- Li2Sr2Nb3O10 (#139), u: 4.1, double counting: following, bands: pbesol, kelvin: 600: PBEsol+DMFT at 600 K with U = 4.1 eV magnetic-ion contribution to the states at the poorer edge of the DMFT gap (0 if there is no gap or a wide band sets it) 0.00 %
- CoNi5 (P4/mmm): PBEsol+DMFT at 600 K with a fixed double counting magnetic-ion contribution to the states at the poorer edge of the DMFT gap (0 if there is no gap or a wide band sets it) 0.00 %, mean long-time local moment on cobalt in dynamical mean-field theory 1.12 μ_B
- SrVO3 (#194), double counting: fixed, bands: r2scan, kelvin: 600: r2SCAN+DMFT at 600 K with a fixed double counting magnetic-ion contribution to the states at the poorer edge of the DMFT gap (0 if there is no gap or a wide band sets it) 0.00 %
- Y6Fe2Ga (#71), j: 1.0, double counting: fixed, bands: r2scan, kelvin: 600: r2SCAN+DMFT at 600 K with J = 1 eV and a fixed double counting magnetic-ion contribution to the states at the poorer edge of the DMFT gap (0 if there is no gap or a wide band sets it) 0.00 %
- CuSiO3 (#51), double counting: following, bands: pbesol, kelvin: 600: PBEsol+DMFT at 600 K with no U on the anions magnetic-ion contribution to the states at the poorer edge of the DMFT gap (0 if there is no gap or a wide band sets it) 45 %
- TiNiPd6Te (I4/mmm), double counting: fixed, bands: pbesol, kelvin: 600: PBEsol+DMFT at 600 K with a fixed double counting magnetic-ion contribution to the states at the poorer edge of the DMFT gap (0 if there is no gap or a wide band sets it) 0.00 %
- Mo2Mn3Ge (#194), double counting: fixed, bands: r2scan, kelvin: 600: r2SCAN+DMFT at 600 K with a fixed double counting magnetic-ion contribution to the states at the poorer edge of the DMFT gap (0 if there is no gap or a wide band sets it) 0.00 %
- hexagonal Mn5Si3: PBEsol+DMFT at 600 K with a fixed double counting magnetic-ion contribution to the states at the poorer edge of the DMFT gap (0 if there is no gap or a wide band sets it) 0.00 %
- NiTi2N3 (#12), double counting: fixed, bands: pbesol, kelvin: 600: PBEsol+DMFT at 600 K with a fixed double counting magnetic-ion contribution to the states at the poorer edge of the DMFT gap (0 if there is no gap or a wide band sets it) 65 %
- CrMn7BeAl3B8 (#25), double counting: fixed, bands: pbesol, kelvin: 600: PBEsol+DMFT at 600 K with a fixed double counting magnetic-ion contribution to the states at the poorer edge of the DMFT gap (0 if there is no gap or a wide band sets it) 0.00 %
- Ti4Mn6GeSi (#164), double counting: fixed, bands: pbesol, kelvin: 600: PBEsol+DMFT at 600 K with a fixed double counting magnetic-ion contribution to the states at the poorer edge of the DMFT gap (0 if there is no gap or a wide band sets it) 0.00 %
- ScNbFe3Ge (P63mc), double counting: fixed, bands: pbesol, kelvin: 600: PBEsol+DMFT at 600 K with a fixed double counting magnetic-ion contribution to the states at the poorer edge of the DMFT gap (0 if there is no gap or a wide band sets it) 0.00 %
- Tm5ZrMnCo9Si2 (#186): PBEsol+DMFT at 600 K with a fixed double counting (remark: 4f levels left out) magnetic-ion contribution to the states at the poorer edge of the DMFT gap (0 if there is no gap or a wide band sets it) 0.00 %
- Gd4CoCd (#216), double counting: fixed, bands: pbesol, kelvin: 600: PBEsol+DMFT at 600 K with a fixed double counting magnetic-ion contribution to the states at the poorer edge of the DMFT gap (0 if there is no gap or a wide band sets it) 0.00 %
- SrMnO3 (Pm-3m): PBEsol+DMFT at 600 K magnetic-ion contribution to the states at the poorer edge of the DMFT gap (0 if there is no gap or a wide band sets it) 61 %
- ScTi3N4 (C2/m), double counting: following, bands: r2scan, kelvin: 600: r2SCAN+DMFT at 600 K magnetic-ion contribution to the states at the poorer edge of the DMFT gap (0 if there is no gap or a wide band sets it) 0.00 %
- MnFe6Si (#65): r2SCAN+DMFT at 600 K with a fixed double counting magnetic-ion contribution to the states at the poorer edge of the DMFT gap (0 if there is no gap or a wide band sets it) 0.00 %
- ZrTa2C2 (#15): r2SCAN+DMFT at 600 K with a fixed double counting magnetic-ion contribution to the states at the poorer edge of the DMFT gap (0 if there is no gap or a wide band sets it) 0.00 %
- Nb16CrAl7C8 (#187), double counting: fixed, bands: r2scan, kelvin: 600: r2SCAN+DMFT at 600 K with a fixed double counting magnetic-ion contribution to the states at the poorer edge of the DMFT gap (0 if there is no gap or a wide band sets it) 0.00 %
- Ti3CrC4 (#221), double counting: fixed, bands: r2scan, kelvin: 600: r2SCAN+DMFT at 600 K with a fixed double counting magnetic-ion contribution to the states at the poorer edge of the DMFT gap (0 if there is no gap or a wide band sets it) 0.00 %
- FeGa (#166): PBEsol+DMFT at 600 K with a fixed double counting magnetic-ion contribution to the states at the poorer edge of the DMFT gap (0 if there is no gap or a wide band sets it) 0.00 %
- Fe6CoSi (#160), double counting: fixed, bands: r2scan, kelvin: 600: r2SCAN+DMFT at 600 K with a fixed double counting magnetic-ion contribution to the states at the poorer edge of the DMFT gap (0 if there is no gap or a wide band sets it) 0.00 %, mean long-time local moment on iron in dynamical mean-field theory 1.64 μ_B
- Ba7Mo4Tc4O24 (#215), double counting: fixed, bands: r2scan, kelvin: 600: r2SCAN+DMFT at 600 K with a fixed double counting magnetic-ion contribution to the states at the poorer edge of the DMFT gap (0 if there is no gap or a wide band sets it) 0.00 %
- Ti2MnIn (#123), double counting: fixed, bands: pbesol, kelvin: 1200: PBEsol+DMFT at 1200 K with a fixed double counting magnetic-ion contribution to the states at the poorer edge of the DMFT gap (0 if there is no gap or a wide band sets it) 0.00 %